MACE-MPA-0 (machine-learned potential) predicts that SnGeSi4N8 (space group No. 6) has a cell volume of 166.6 Å³ and a number of formula units Z of 1.